Computed values

formula; symmetry; functional; unscreened plasma energy of free electrons [eV]; least unscreened plasma energy over polarisations [eV]; lowest plasmon [eV]; plasmonic quality −ε1/ε2 at 633 nm; sunlight absorbed by an opaque piece [%]; daylight through a 10 nm film [%]
Y2Zn5Sn; Cmcm; r2SCAN meta-GGA; 3.23; 1.91; 13.42; 0.15; 43; 26